## Ba4PtPd [C2/m]
HSE06 hybrid DFT results
formation energy: -0.62 eV per atom